We ran r²SCAN+rVV10 on AgSn<sub>4</sub>Te<sub>5</sub> (space group I4/mmm, tetragonal) and found that its Ag 4d orbital occupancy per atom is 9.9, its normalized first moment of the occupied Ag 4d projected density of states about E<sub>F</sub> is -3.87 eV, its Sn 5s orbital occupancy per atom is 1.8, its normalized first moment of the occupied Sn 5s projected density of states about E<sub>F</sub> is -6.33 eV, its Sn 5p orbital occupancy per atom is 2.0 and its Te 5s orbital occupancy per atom is 1.8.
We ran r²SCAN+rVV10 on Ba3PAt2 (space group C2/m) and found that its Ba 5p orbital occupancy per atom is 5.9, its normalized first moment of the occupied Ba 5p projected density of states about E<sub>F</sub> is -14.86 eV, its P 3p orbital occupancy per atom is 5.0, its normalized first moment of the occupied P 3p projected density of states about E<sub>F</sub> is -2.34 eV, its At 6p orbital occupancy per atom is 5.7 and its normalized first moment of the occupied At 6p projected density of states about E<sub>F</sub> is -5.17 eV.
When KYP<sub>4</sub>O<sub>12</sub> (space group P2<sub>1</sub>, monoclinic) is calculated with r2SCAN meta-GGA, the K 3p orbital occupancy per atom is 6.0, the occupied K 3p band centre relative to the VBM is -10.77 eV, the Y 4d orbital occupancy per atom is 1.1, the occupied Y 4d band centre relative to the VBM is -3.69 eV, the P 3p orbital occupancy per atom is 1.1 and the occupied P 3p band centre relative to the VBM is -5.74 eV.
We ran r²SCAN+rVV10 on IBrCl5 (space group C2) and found that its I 5p orbital occupancy per atom is 3.6, its Br 4p orbital occupancy per atom is 4.9, its occupied Br 4p band centre relative to the VBM is -1.87 eV, its Cl 3p orbital occupancy per atom is 5.3 and its occupied Cl 3p band centre relative to the VBM is -2.39 eV.
We ran r2SCAN meta-GGA on SrLa<sub>2</sub>TiN<sub>4</sub> (space group Cmcm, orthorhombic) and found that its N 2p orbital occupancy per atom is 4.1 and its occupied N 2p band centre relative to the VBM is -1.64 eV.
When RbKTl<sub>2</sub>Te<sub>2</sub> (space group P-3m1, trigonal) is calculated with r²SCAN+rVV10, the Tl 6p orbital occupancy per atom is 1.3, the Te 5s orbital occupancy per atom is 1.8, the occupied Te 5s band centre relative to the VBM is -10.30 eV, the Te 5p orbital occupancy per atom is 4.7 and the occupied Te 5p band centre relative to the VBM is -1.69 eV.
We ran r2SCAN meta-GGA on Gd<sub>2</sub>GaSbO<sub>7</sub> (space group Imma, orthorhombic) and found that its Ga 4p orbital occupancy per atom is 0.7, its occupied Ga 4p band centre relative to the VBM is -3.44 eV, its Sb 5s orbital occupancy per atom is 0.7, its occupied Sb 5s band centre relative to the VBM is -8.26 eV, its Sb 5p orbital occupancy per atom is 1.1 and its occupied Sb 5p band centre relative to the VBM is -5.04 eV.
When Ba3Ca2Au4Zn2 (space group P-3m1) is calculated with r2SCAN meta-GGA, the Ba 5p orbital occupancy per atom is 6.0, the normalized first moment of the occupied Ba 5p projected density of states about E<sub>F</sub> is -14.05 eV, the Au 5d orbital occupancy per atom is 9.8, the normalized first moment of the occupied Au 5d projected density of states about E<sub>F</sub> is -4.80 eV, the Zn 3d orbital occupancy per atom is 10 and the normalized first moment of the occupied Zn 3d projected density of states about E<sub>F</sub> is -7.51 eV.
We ran r2SCAN meta-GGA on LaZnAl (space group Ima2, orthorhombic) and found that its Al 3p orbital occupancy per atom is 2.4 and its normalized first moment of the occupied Al 3p projected density of states about E<sub>F</sub> is -2.29 eV.
We ran r²SCAN+U on LaCe<sub>2</sub>UO<sub>8</sub> (space group Pmmm, orthorhombic) and found that its La 5d orbital occupancy per atom is 1.1, its occupied La 5d band centre relative to the VBM is -3.58 eV, its La 4f orbital occupancy per atom is 0.2, its occupied La 4f band centre relative to the VBM is -2.42 eV, its Ce 5d orbital occupancy per atom is 1.3 and its occupied Ce 5d band centre relative to the VBM is -3.95 eV.
When Yb<sub>6</sub>RuO<sub>12</sub> (space group R-3, rhombohedral) is calculated with r2SCAN meta-GGA, the Yb 5d orbital occupancy per atom is 1.2, the normalized first moment of the occupied Yb 5d projected density of states about E<sub>F</sub> is -3.11 eV, the Yb 4f orbital occupancy per atom is 13, the normalized first moment of the occupied Yb 4f projected density of states about E<sub>F</sub> is -1.57 eV, the Ru 4d orbital occupancy per atom is 5.5 and the normalized first moment of the occupied Ru 4d projected density of states about E<sub>F</sub> is -3.98 eV.
We ran r2SCAN meta-GGA on Zr<sub>6</sub>Ge<sub>2</sub>B (space group P-62m, hexagonal) and found that its B 2p orbital occupancy per atom is 2.6 and its normalized first moment of the occupied B 2p projected density of states about E<sub>F</sub> is -2.00 eV.
We ran r²SCAN+rVV10 on C12H22N2O2S2 (space group P-1) and found that its N 2p orbital occupancy per atom is 3.2, its occupied N 2p band centre relative to the VBM is -5.06 eV, its S 3p orbital occupancy per atom is 4.0 and its occupied S 3p band centre relative to the VBM is -2.14 eV.
When Pd<sub>4</sub>Ag<sub>2</sub>Au<sub>5</sub> (space group P-1, triclinic) is calculated with r2SCAN meta-GGA, the Pd 4d orbital occupancy per atom is 9.5, the normalized first moment of the occupied Pd 4d projected density of states about E<sub>F</sub> is -2.08 eV, the Ag 4d orbital occupancy per atom is 9.8, the normalized first moment of the occupied Ag 4d projected density of states about E<sub>F</sub> is -4.37 eV, the Au 5d orbital occupancy per atom is 9.7 and the normalized first moment of the occupied Au 5d projected density of states about E<sub>F</sub> is -4.09 eV.
We ran r2SCAN meta-GGA on ThVO<sub>4</sub>Br (space group C2/m, monoclinic) and found that its O 2p orbital occupancy per atom is 4.7, its occupied O 2p band centre relative to the VBM is -3.46 eV, its Br 4p orbital occupancy per atom is 5.3 and its occupied Br 4p band centre relative to the VBM is -1.34 eV.
When Pd8Ga2Sn (space group Immm) is calculated with r2SCAN meta-GGA, the Pd 4d orbital occupancy per atom is 9.3, the normalized first moment of the occupied Pd 4d projected density of states about E<sub>F</sub> is -2.84 eV, the Ga 4s orbital occupancy per atom is 1.2, the normalized first moment of the occupied Ga 4s projected density of states about E<sub>F</sub> is -6.97 eV, the Ga 4p orbital occupancy per atom is 2.1 and the normalized first moment of the occupied Ga 4p projected density of states about E<sub>F</sub> is -3.62 eV.
When C11H10CrO3 (space group P21/m) is calculated with r²SCAN+rVV10, the Cr 3d orbital occupancy per atom is 5.2, the occupied Cr 3d band centre relative to the VBM is -1.36 eV, the H 1s orbital occupancy per atom is 0.7, the occupied H 1s band centre relative to the VBM is -5.77 eV, the C 2p orbital occupancy per atom is 2.7 and the occupied C 2p band centre relative to the VBM is -5.42 eV.
When Sc3CoGa3Si2 (space group P-62m) is calculated with r2SCAN meta-GGA, the Sc 3d orbital occupancy per atom is 1.9, the normalized first moment of the occupied Sc 3d projected density of states about E<sub>F</sub> is -2.40 eV, the Co 3d orbital occupancy per atom is 8.0, the normalized first moment of the occupied Co 3d projected density of states about E<sub>F</sub> is -1.78 eV, the Ga 4s orbital occupancy per atom is 1.1 and the normalized first moment of the occupied Ga 4s projected density of states about E<sub>F</sub> is -7.44 eV.
We ran r2SCAN meta-GGA on FeNiPd<sub>4</sub> (space group Cmmm, orthorhombic) and found that its Fe 3d orbital occupancy per atom is 6.4, its normalized first moment of the occupied Fe 3d projected density of states about E<sub>F</sub> is -4.06 eV, its Ni 3d orbital occupancy per atom is 8.7, its normalized first moment of the occupied Ni 3d projected density of states about E<sub>F</sub> is -2.10 eV, its Pd 4d orbital occupancy per atom is 9.3 and its normalized first moment of the occupied Pd 4d projected density of states about E<sub>F</sub> is -3.05 eV.
When Rb<sub>2</sub>PdTe<sub>3</sub>O<sub>12</sub> (space group R-3m, rhombohedral) is calculated with r2SCAN meta-GGA, the Te 5p orbital occupancy per atom is 1.3, the occupied Te 5p band centre relative to the VBM is -6.22 eV, the O 2p orbital occupancy per atom is 5.0 and the occupied O 2p band centre relative to the VBM is -2.93 eV.
When RhPd<sub>2</sub>Sn<sub>4</sub> (space group C2/m, monoclinic) is calculated with r2SCAN meta-GGA, the Rh 4d orbital occupancy per atom is 8.5, the normalized first moment of the occupied Rh 4d projected density of states about E<sub>F</sub> is -2.53 eV, the Pd 4d orbital occupancy per atom is 9.3, the normalized first moment of the occupied Pd 4d projected density of states about E<sub>F</sub> is -3.56 eV, the Sn 5s orbital occupancy per atom is 1.5 and the normalized first moment of the occupied Sn 5s projected density of states about E<sub>F</sub> is -7.34 eV.
When KBeP<sub>3</sub>O<sub>9</sub> (space group P2<sub>1</sub>2<sub>1</sub>2<sub>1</sub>, orthorhombic) is calculated with r2SCAN meta-GGA, the K 3p orbital occupancy per atom is 6.0, the occupied K 3p band centre relative to the VBM is -10.23 eV, the P 3p orbital occupancy per atom is 1.2, the occupied P 3p band centre relative to the VBM is -5.59 eV, the O 2p orbital occupancy per atom is 5.0 and the occupied O 2p band centre relative to the VBM is -2.84 eV.
We ran r2SCAN meta-GGA on ZrAu<sub>6</sub>In (space group Pmm2, orthorhombic) and found that its Zr 4d orbital occupancy per atom is 3.1, its normalized first moment of the occupied Zr 4d projected density of states about E<sub>F</sub> is -3.06 eV, its Au 5d orbital occupancy per atom is 9.6, its normalized first moment of the occupied Au 5d projected density of states about E<sub>F</sub> is -4.92 eV, its In 5s orbital occupancy per atom is 1.3 and its normalized first moment of the occupied In 5s projected density of states about E<sub>F</sub> is -6.53 eV.
When ordered Hf<sub>0.5</sub>Ti<sub>0.5</sub>Nb (space group F-43m, cubic) is calculated with r2SCAN meta-GGA, the Hf 5d orbital occupancy per atom is 3.1, the normalized first moment of the occupied Hf 5d projected density of states about E<sub>F</sub> is -1.59 eV, the Ti 3d orbital occupancy per atom is 2.8, the normalized first moment of the occupied Ti 3d projected density of states about E<sub>F</sub> is -1.25 eV, the Nb 4d orbital occupancy per atom is 4.4 and the normalized first moment of the occupied Nb 4d projected density of states about E<sub>F</sub> is -1.55 eV.